Simulation summary

Formula  Symmetry  Theory  Result
monoclinic ScZrSe3  C2/m  r²SCAN  energy above hull (E_hull) 51 meV/atom; cohesive energy 5.19 eV atom⁻¹; total density of states (TDOS) at E_F 0.38 per eV per atom; band-structure Sommerfeld coefficient γ_band 4.50 mJ/(mol K²); density 5.22 g/cc
rhombohedral Li4Sc3TaS8  R-3m  r²SCAN  energy above hull (E_hull) 84 meV/atom; cohesive energy 4.92 eV atom⁻¹; total density of states (TDOS) at E_F 0.27 per eV per atom; band-structure Sommerfeld coefficient γ_band 10.2 mJ/(mol K²); density 3.57 g/cc; energy of formation including the spin-orbit interaction -1.795 eV atom⁻¹
cubic EuPtSi  P213  r²SCAN  energy above hull (E_hull) 0.0 meV/atom; cohesive energy 5.32 eV atom⁻¹; total density of states (TDOS) at E_F 0.50 per eV per atom; band-structure Sommerfeld coefficient γ_band 3.51 mJ/(mol K²); density 9.42 g/cc; energy of formation including the spin-orbit interaction -1.132 eV atom⁻¹
tetragonal Ag6InSb  P4/mmm  r²SCAN  energy above hull (E_hull) 64 meV/atom; cohesive energy 2.77 eV atom⁻¹; total density of states (TDOS) at E_F 0.25 per eV per atom; band-structure Sommerfeld coefficient γ_band 4.80 mJ/(mol K²); density 9.73 g/cc; energy of formation including the spin-orbit interaction 0.003 eV atom⁻¹
monoclinic MgIn2Sn6  C2/m  r²SCAN  energy above hull (E_hull) 68 meV/atom; cohesive energy 2.87 eV atom⁻¹; total density of states (TDOS) at E_F 0.04 per eV per atom; band-structure Sommerfeld coefficient γ_band 0.90 mJ/(mol K²); density 5.37 g/cc; energy of formation including the spin-orbit interaction 0.023 eV atom⁻¹
monoclinic Sc5MoN6  C2/m  r²SCAN  energy above hull (E_hull) 4 meV/atom; cohesive energy 6.45 eV atom⁻¹; total density of states (TDOS) at E_F 0.12 per eV per atom; band-structure Sommerfeld coefficient γ_band 3.5 mJ/(mol K²); density 5.06 g/cc
tetragonal VW4Cr  P4/mmm  r²SCAN  energy above hull (E_hull) 82 meV/atom; cohesive energy 6.66 eV atom⁻¹; total density of states (TDOS) at E_F 0.41 per eV per atom; band-structure Sommerfeld coefficient γ_band 5.82 mJ/(mol K²); density 15.78 g/cc; energy of formation including the spin-orbit interaction 0.026 eV atom⁻¹
tetragonal ZrNb2Ge2  P4/mbm  r²SCAN  energy above hull (E_hull) 99 meV/atom; cohesive energy 5.89 eV atom⁻¹; total density of states (TDOS) at E_F 0.26 per eV per atom; band-structure Sommerfeld coefficient γ_band 3.05 mJ/(mol K²); density 8.01 g/cc
monoclinic Ca3Pt4Ga7  C2/m  r²SCAN  energy above hull (E_hull) 41 meV/atom; cohesive energy 4.32 eV atom⁻¹; total density of states (TDOS) at E_F 0.34 per eV per atom; band-structure Sommerfeld coefficient γ_band 11.1 mJ/(mol K²); density 8.91 g/cc; energy of formation including the spin-orbit interaction -0.811 eV atom⁻¹
tetragonal TiVPt14  P4/mmm  r²SCAN  energy above hull (E_hull) 28 meV/atom; cohesive energy 5.95 eV atom⁻¹; total density of states (TDOS) at E_F 1.05 per eV per atom; band-structure Sommerfeld coefficient γ_band 39.7 mJ/(mol K²); density 19.48 g/cc; energy of formation including the spin-orbit interaction -0.381 eV atom⁻¹
tetragonal Rh3Zn2In  P4/mmm  r²SCAN  energy above hull (E_hull) 6 meV/atom; cohesive energy 4.09 eV atom⁻¹; total density of states (TDOS) at E_F 0.36 per eV per atom; band-structure Sommerfeld coefficient γ_band 5.10 mJ/(mol K²); density 10.71 g/cc
tetragonal MgIn4Sn5  P4/mmm  r²SCAN  energy above hull (E_hull) 135 meV/atom; cohesive energy 2.66 eV atom⁻¹; total density of states (TDOS) at E_F 0.48 per eV per atom; band-structure Sommerfeld coefficient γ_band 11.3 mJ/(mol K²); density 6.81 g/cc; energy of formation including the spin-orbit interaction 0.098 eV atom⁻¹